Computed values

Task: estimate the r2SCAN+rVV10 result for In on the Ga site in orthorhombic NiGaAlO₄ in Imma (site fraction 1/4) (remark: not the ground state).
Answer: net μ_spin per cell 8 μ_B and highest spin moment of any atom 1.659 μ_B

Q: What does PBEsol give for a neutral vacant Si site (site 1 of 2) in monoclinic ordered Sn₀.₂₅Ge₀.₂₅Si₀.₅O₂ in P2 (24 atoms/cell)?
A: The net μ_spin per cell is 4 μ_B and the highest spin moment of any atom is 0.477 μ_B.

Task: estimate the r2SCAN+rVV10 result for N on the O site (site 4 of 7) in triclinic Na₂ZrGe₂O₇ in P1̄ (site fraction 1/14).
Answer: net μ_spin per cell 1 μ_B and highest spin moment of any atom 0.655 μ_B

Q: What does r2SCAN give for a neutral vacant Ca site (site 2 of 2) in monoclinic Ca₂AgBiSe₄ in P2/m (32 atoms/cell) (remark: doubtful: the moment doesn't fit the electron count, so bands are partly filled on this k-mesh)?
A: The net μ_spin per cell is 0.844 μ_B and the highest spin moment of any atom is 0.102 μ_B.